Computed values

* CsTlAg₂F₆ (cesium thallium silver fluoride) in R3, no. 146: r²SCAN zz component of the Cs electric-field-gradient tensor in its principal axis system 9.37 ×10²¹ V/m², asymmetry parameter of the electric field gradient at Cs 0.00, magnitude of the Cs quadrupole coupling constant 0.777 MHz, highest pure quadrupole resonance frequency of cesium 0.167 MHz, zz component of the Tl electric-field-gradient tensor in its principal axis system -1.80 ×10²¹ V/m², asymmetry parameter of the electric field gradient at Tl 0.00
* ZrCaGeO₅ in P1̄, no. 2, Ti_{Zr} center (site 2 of 2), 1-in-4 replacement: HSE06 computed largest energy gap near the Fermi level 5.148 eV, computed energy gap between occupied and unoccupied states 5.148 eV
* VRe₂O₉ (vanadium rhenium oxide) in Cmc2₁, no. 36: r2SCAN+U+rVV10 and HSE06 largest thickness-shear coupling k² 2.1 %, highest transverse thin-film piezoelectric coefficient e_31,f 0.25 C m⁻², energy harvesting figure of merit in the optimum orientation 1.3 GPa
* CrIrPt₂ intermetallic in P4/mmm, no. 123: r²SCAN volume-normalized absorption cross section of a small nanosphere in water (400–700 nm) 9.2 μm²/μm³, volume-normalized absorption cross section of a small nanosphere in water (700–1350 nm) 3.7 μm²/μm³
* Ca2GdMoO6 in P21/c: r2SCAN+U total magnetic moment per atom 0.8 μB/atom
* I4/mmm HfH2(101) on Fm-3m TiC(100), fit 2: r2SCAN+rVV10 interface separation energy 2.51 J m-2, shortest film–substrate distance 1.91 angstrom, contact potential difference -0.794 eV
* CaY₂S₄ (calcium yttrium sulfide) in Pnma, no. 62, Zr_{Y} center, direct coordinates 0.35 0.25 0.3, Wyckoff symbol 4c: r2SCAN with HSE06 band edges (remark: further charges may be stable) photoluminescence linewidth at room temperature for recombination of a valence-band hole with the defect in charge state 0 0.36 eV
* Zr3Ir2CuZnAl2 in Amm2: r²SCAN unscreened Drude ħω_p 3.62 eV, lowest principal unscreened plasma frequency 1.81 eV, lowest plasmon energy ħω_pl 16.50 eV, plasmonic figure of merit −ε′/ε″ at 633 nm 0.02, fraction of incident sunlight absorbed by an opaque specimen 41 %, luminous transmittance T_lum for a 10 nm thin film 18 %
* AgPdV₂S₄ (silver palladium vanadium sulfide) in P3̄m1, no. 164: r2SCAN with spin–orbit coupling orbital moment μ_L of V for spins parallel to the a axis -0.004 μ_B
* C₁₂H₁₀N₂O₄S in P1̄, no. 2: r2SCAN+rVV10 conduction-band density-of-states effective mass 12 m_0, electron effective density of states (Nc) at room temperature 1e+21 cm^-3, splitting between the lowest and second-lowest conduction bands 0.13 eV, effective hole mass 5.1 m_0, m_dh* 8.3 m_0, effective density of states for holes at room temperature 5.9e+20 cm^-3
* ScCu₂Si (scandium copper silicide) in Cmcm, no. 63, neutral V_{Si} center, 32-site supercell, all Δμ = 0 relative to the elemental phases: r²SCAN formation energy E_f 2.2 eV
* V₂RhPt intermetallic in P4/mmm, no. 123: r²SCAN B_0 224 GPa